crystal & space group & functional & result \\
\hline
Zr2SeS3 & C2/m & r²SCAN+rVV10 & formation energy per atom -1.73 eV atom⁻¹ \\
La$_{2}$PSe & R$\bar{3}$m & r²SCAN+rVV10 & shear modulus 43.4 GPa; Young's modulus 110 GPa; Poisson's ratio 0.26; density 5.77 g/cm^3; incompressibility K 76.8 GPa; elastic anisotropy (universal index) 1.4 \\